Calculated properties

crystal, space group, case, method, result
orthorhombic CoN₂Zr₄, "Cmcm, #63", -, r2SCAN meta-GGA, cell volume per atom 15.0 Å3/atom
Na3Mg2FeO6, C2/m, -, r²SCAN+U, electron band mass 3.80 mₑ
tetragonal Ir₂MgO₆, "P4₂/mnm, #136", -, r2SCAN meta-GGA, centroid of the phonon DOS 418 cm⁻¹; Debye temperature from the mean lattice vibrational frequency 801 K; largest frequency gap in the phonon band structure 76 cm⁻¹; zero-point energy correction 77.7 meV per atom; mass-specific isochoric heat capacity at 298 K 0.314 J g⁻¹ K⁻¹
orthorhombic AuBa₂Ge₃, "Fmmm, #69", -, r2SCAN meta-GGA, reflectance at 450 nm 39 %; reflectance at 550 nm 43 %; reflectance at 633 nm 44 %; reflectance at 650 nm 44 %
CsAuI2Br, I4/mmm, -, r²SCAN+rVV10 shifted to the HSE06 gap, ordinary refractive index at 589 nm 0.91; refractive index n in the crystallographic c direction at λ = 589 nm 2.42
trigonal Hf₂N₂S, "P-3m1, #164", "nitrogen self-interstitial (Nᵢ), growth conditions most conducive to defect formation", r²SCAN with HSE06 band edges, "defect formation energy ΔHD,q (q = +1, EF = EV) 4.17 eV; defect formation energy ΔHD,q (q = 0, EF = EV) 4.35 eV; defect formation energy ΔHD,q (q = -1, EF = EV) 4.71 eV; defect formation energy ΔHD,q (q = -2, EF = EV) 7.27 eV; defect formation energy ΔHD,q (q = -3, EF = EV) 8.03 eV"
rhombohedral ordered Cd₀.₈Hg₀.₂Se, "R3m, #160", -, r²SCAN+D4, hole effective mass mh* harmonically averaged over directions 0.158 mₑ
triclinic O₆Sc₃Ti, "P-1, #2", -, r²SCAN+U, 3d orbital population per Sc atom (occupied states) 1.2; occupied Sc 3d band centre relative to the VBM -5.51 eV; 3d orbital population per Ti atom (occupied states) 2.1; occupied Ti 3d band centre relative to the VBM -3.72 eV; 2p orbital population per O atom (occupied states) 5.0; occupied O 2p band centre relative to the VBM -5.09 eV
monoclinic SiYZn₁₁, "C2/m, #12", -, r2SCAN meta-GGA, calculated band gap Eg 0.00 eV
orthorhombic AlBaMg₂, "Cmcm, #63", -, r2SCAN meta-GGA, heat of formation -0.12 eV/atom
"Fm-3m Rb2PtCl6(110) on R-3m Ba3As2O8(01-12), fit 2", -, -, r²SCAN+rVV10, work of separation (WoS) 0.252 J m-2; shortest distance across the interface 2.59 angstrom; interfacial dipole shift 0.387 eV
orthorhombic La₂PtRuSi₆, "Amm2, #38", -, r2SCAN meta-GGA, heat of formation -0.82 eV/atom